Calculated properties

Na as an interstitial at the interface of Ge on Si(110), 0.8×10¹⁴ per cm² by DFT-r2SCAN => segregation energy from bulk Si -0.43 eV, segregation energy from bulk Ge -0.01 eV
S in place of Si at the interface of TiSi(010) on Si(110), 1.59×10¹⁴ per cm² by DFT-r2SCAN (remark: the contact is strongly strained; an idealized interface; this method failed its lab check) => segregation energy from bulk Si -2.40 eV, segregation energy E_seg from the TiSi interior -0.95 eV, partitioning energy (bulk TiSi minus bulk Si) -1.45 eV
substitutional B on the Ga or In site at the In0.25Ga0.75N/GaN(0001) heterointerface, 0.71×10¹⁴ per cm² by DFT-r2SCAN => segregation energy E_seg from the GaN interior -0.34 eV, segregation energy E_seg from the In0.25Ga0.75N interior 0.08 eV, change in band lineup (In0.25Ga0.75N minus GaN) 0.08 eV
Mg impurity on the Ga site at the Au(001)/GaAs(001) interface, 1.56×10¹⁴ per cm² by DFT-r2SCAN (remark: an idealized interface; this method failed its lab check on Si and Ge) => segregation energy E_seg from the GaAs interior -0.90 eV, n-SBH shift relative to the undoped interface 0.15 eV